Simulation summary

tetragonal CaVO2 (space group I41/amd, #141) | r2SCAN+U | net magnetic moment: 0.00 μB per formula unit
Ba3SnO5 (space group I4/mcm) | r2SCAN meta-GGA | net magnetic moment: 0.00 μB per formula unit
rhombohedral LuAl3(BO3)4 (space group R32, #155) | r2SCAN meta-GGA | magnetic moment: 0.00 μB per formula unit
Y2Ir3Cu (space group P63/mmc) | r2SCAN meta-GGA | net moment: 0.00 μB/formula unit
orthorhombic InSbS3 (space group Pnma, #62) | HSE06+D3 | total magnetic moment: 0.00 μB/formula unit
rhombohedral Rb4Np3HfS8 (space group R-3m, #166) | r2SCAN+rVV10 | total magnetization per formula unit: 0.00 μB
hexagonal Ba3Sc2Te2O12 (space group P-6m2, #187) | r2SCAN meta-GGA | net moment: 0.00 μB/formula unit
hexagonal Ni4SnAs3 (space group P-6m2, #187) | r2SCAN meta-GGA | magnetic moment: 0.00 μB/formula unit